Computed values

Crystal, Symmetry, System, Theory, Acceptor level (0/−) above Ev [eV], Acceptor level (0/−) below Ec [eV]
monoclinic Ag2Ga2TeSe3, "C2, No. 5", N_Te center, r2SCAN+rVV10 with HSE06 band edges, 0.04, 1.33